First-principles data

r2SCAN+rVV10 predicts that Mn2CrSbS6 (space group I2_12_12_1) has a volume of the conventional unit cell (Z = 8) of 1634 Å³ and a volume per atom of 20.42 Å³.

PBEsol predicts that RhCu5Al6 (space group Pmmm) has a volume of the conventional unit cell of 155.1 Å³, a number of atoms in the cell of 12 and a volume per atom of 12.93 Å³.

PBEsol gives AlBAs2 (space group P-4m2) a volume of the conventional unit cell of 72.13 Å³ and a number of formula units Z of 1.

PBEsol gives MoAg (space group Pmma) a volume of the conventional unit cell of 63.17 Å³ and a number of formula units Z of 2.

r2SCAN+D4 predicts that Li2YBiI6 (space group P2_1/m) has a volume of the conventional unit cell of 752.2 Å³, a number of formula units Z of 2 and a volume per atom of 37.61 Å³.

r2SCAN gives TaWPd2 (space group P4mm) a volume of the conventional unit cell of 63.44 Å³ and a number of formula units Z of 1.

PET-MAD-S 1.6 (machine-learned potential) gives zincblende zinc sulfide (space group F-43m) a volume of the conventional unit cell of 156.6 Å³, a number of atoms in the cell of 8 and a volume per atom of 19.57 Å³.

r2SCAN+rVV10 predicts that Pd2SeI2 (space group I-4m2) has a volume of the conventional unit cell (10 atoms) of 281.8 Å³.

LDA predicts that YP (yttrium phosphide) (space group Fm-3m) has a volume of the conventional unit cell (8 atoms) of 170.9 Å³ and a volume per atom of 21.36 Å³.

rev-vdW-DF2 predicts that Pb3HgSe2Te2 (space group P3m1) has a volume of the conventional unit cell of 328.8 Å³, a number of atoms in the cell of 8 and a volume per atom of 41.09 Å³.

HSE06 gives TaNb2MoCo8 (space group P3m1) (remark: doubtful) a volume of the conventional unit cell of 159.9 Å³ and a number of atoms in the cell of 12.

r2SCAN predicts that Cs3(B12Cl12)I (space group R-3m) has a volume of the conventional unit cell (hexagonal axes) of 2024 Å³ and a number of atoms in the cell of 84.

r2SCAN+rVV10 gives Pb2Ac2O7 (space group Imma) a volume of the conventional unit cell (Z = 4) of 695.2 Å³ and a volume per atom of 15.80 Å³.

HSE06 predicts that La4Al4SeS (space group C2/m) has a volume of the conventional unit cell of 520.9 Å³, a number of formula units Z of 2 and a volume per atom of 26.05 Å³.

PBEsol gives Mg3Hg3S5Se (space group P3m1) a volume of the conventional unit cell (12 atoms) of 294.1 Å³.

r2SCAN predicts that Hf3C2Sb (space group P6_3/mmc) has a volume of the conventional unit cell (12 atoms) of 187.9 Å³.

PET-MAD-S 1.6 (machine-learned potential) gives VSn (space group I4/mmm) a volume of the conventional unit cell of 152.9 Å³, a number of atoms in the cell of 8 and a volume per atom of 19.11 Å³.

HISS+SOC gives NbW5 (space group P-1) a volume of the conventional unit cell (6 atoms) of 96.52 Å³ and a volume per atom of 16.09 Å³.

r2SCAN gives Cu3SnP7 (space group P2_1/m) a volume of the conventional unit cell of 388.3 Å³, a number of formula units Z of 2 and a volume per atom of 17.65 Å³.

r2SCAN predicts that AgTeO3 (space group P21/m) has a volume of the conventional unit cell (Z = 4) of 276.6 Å³.

r2SCAN gives SrThSc2IrGeN (space group P4/nmm) a volume of the conventional unit cell of 297.8 Å³, a number of formula units Z of 2 and a volume per atom of 21.27 Å³.

PBEsol gives HfMn6Sn6 (space group P6/mmm) a volume of the conventional unit cell of 215.6 Å³ and a number of formula units Z of 1.

PET-OMat-S (machine-learned potential) gives NiSi (nickel monosilicide) (space group P4/mmm) a volume of the conventional unit cell of 22.48 Å³ and a number of atoms in the cell of 2.

r2SCAN+rVV10 gives La3AlO (space group Pm-3m) a volume of the conventional unit cell (Z = 1) of 126.4 Å³.

PBEsol predicts that Cu2GeSSe2 (space group Cmc2_1) has a volume of the conventional unit cell of 481.1 Å³ and a number of formula units Z of 4.

MACE-MPA-0 (machine-learned potential) predicts that GePb3 (space group I-42d) has a volume of the conventional unit cell of 595.4 Å³ and a number of atoms in the cell of 16.

LAK gives AlNbPt2 (space group P4/mmm) a volume of the conventional unit cell (Z = 1) of 62.83 Å³.

MACE-MPA-0 (machine-learned potential) predicts that Co3NiSiPb (space group P3m1) has a volume of the conventional unit cell (Z = 1) of 80.43 Å³ and a volume per atom of 13.41 Å³.

r2SCAN gives BSi2P (space group I-42d) a volume of the conventional unit cell of 243.2 Å³, a number of formula units Z of 4 and a volume per atom of 15.20 Å³.

r2SCAN gives Mg2Sb2Se3SI2 (space group Cm) a volume of the conventional unit cell of 553.3 Å³ and a number of atoms in the cell of 20.

r2SCAN gives CsLaO2 (space group R-3m) a volume of the conventional unit cell (hexagonal axes) of 254.6 Å³, a number of atoms in the cell of 12 and a volume per atom of 21.22 Å³.

r2SCAN+rVV10 gives PdTa2Se6 (space group C2/m) a volume of the conventional unit cell (Z = 2) of 401.6 Å³.